DFT results

With PBEsol, we obtain for AgAlTiZn in F-43m (remark: without LO-TO splitting) a top optical phonon of 236 cm⁻¹.